First-principles data

Calculations on cubic Mg-Ni-Ga compound Mg3Ni2Ga in Fd-3m with r²SCAN yield a temperature coefficient of resistance (TCR) at 300 K of 0.37 % per K, an electrical resistivity at 77 K of 1.5 uOhm cm, a ρ_wire (8 nm, 300 K, best of three axes) of 30 uOhm cm, a current-weighted MFP at 300 K of 14 nm, a Drude lifetime τD at T = 300 K of 23 fs and a carrier thermal conductivity at 300 K according to the Wiedemann–Franz law of 64 W m-1 K-1. Calculations on triclinic CdHg5S2Se4 in P1 with HSE06 yield an atomic volume of 28.1 A^3/atom. With r2SCAN+rVV10, we obtain for tetragonal magnesium cadmium tin telluride (Mg4Cd10SnTe16) in I-42m an atomic volume of 34.6 A^3/atom. With r²SCAN, we obtain for BaCa5Ag2 in Immm a convex hull distance ΔE_hull of 71 meV atom⁻¹, a cohesive energy (E_coh) of 2.38 eV atom⁻¹ and a crystal density of 3.05 g/cm3.